First-principles data

Y8Si5As in #82, neutral Si vacancy (site 1 of 2), 28-atom host supercell, chemical potentials taken from the elemental phases; PET-MAD-S 1.6 (machine-learned potential); formation energy 2.67 eV
IrSn2 in Fm-3m, neutral Ir vacancy, Ir-rich; DFT (r2SCAN); formation energy 1.53 eV
La5CoSn in #123, neutral Sn vacancy, 28-atom host supercell, chemical potentials taken from the elemental phases; BEEF-vdW (remark: doubtful: it includes the strain energy of another functional's geometry); formation energy 3.50 eV
VIr7 in #225, neutral vanadium on the Ir site (next to 10 Ir and 2 V), supercell of 32 atoms, under iridium-rich conditions; OFR2 (remark: doubtful: it includes the strain energy of another functional's geometry); formation energy 1.10 eV
HfZr12Al3 in P4/mmm, neutral Zr vacancy (site 5 of 5), 32-atom cell, from the pure elements; DFT (PBEsol); formation energy 2.31 eV
Y2RhGa6 in #147, neutral Y vacancy, 27-atom host supercell, chemical potentials taken from the elemental phases; optB88-vdW (remark: doubtful: it includes the strain energy of another functional's geometry); formation energy 2.49 eV
Mo10Si5P in #5, neutral Si vacancy (next to 8 Mo and 2 P), 32-atom host supercell, chemical potentials taken from the elemental phases; hybrid DFT (HSE06) (remark: doubtful: it includes the strain energy of another functional's geometry); formation energy 1.56 eV
Ti2NbSn in P4/mmm, neutral Ti-on-Sn antisite, 32-atom cell, from the pure elements; DFT (PBEsol); formation energy 1.93 eV
Fe3Ga in #223, neutral Ga vacancy, supercell of 32 atoms, under gallium-rich conditions; PET-OMat-S (machine-learned potential); formation energy 2.86 eV
KB2TaO6 in #31, neutral B vacancy, 40-atom host supercell, chemical potentials taken from the elemental phases; DFT (PBEsol); formation energy 8.78 eV
bixbyite dysprosia, neutral O vacancy, under oxygen-rich conditions; DFT (r2SCAN); formation energy 7.09 eV
ZrRh2Cd in #225, neutral Rh vacancy, under rhodium-rich conditions; DFT (r2SCAN); formation energy 1.87 eV